GaS [R-3m], +1.12% shear strain between [1-100] and [0001]
functional: rev-vdW-DF2
strain energy: 0.082 meV per atom
shear stress component: 0.106 GPa

Ag₃PS₄ (silver thiophosphate) [I4̄2m, tetragonal], biaxially strained by -1% in the (001) plane
functional: PBEsol
strain energy: 0.719 meV per atom
average in-plane normal stress (+ tensile, − compressive): -0.530 GPa

Mg₄HgS₂Se₃ [R3m, rhombohedral], sheared by +2.4% between the [112̄0] and [0001] axes
functional: BEEF-vdW
strain energy: 0.680 meV per atom
shear stress component: 0.346 GPa

InGa2Al3As6 [P3m1], +4.5% biaxial strain in the (0001) plane, other dimensions held
functional: PET-OMAD-S+D3(BJ) (machine-learned potential)
strain energy: 43.56 meV per atom
average in-plane normal stress (+ tensile, − compressive): 6.082 GPa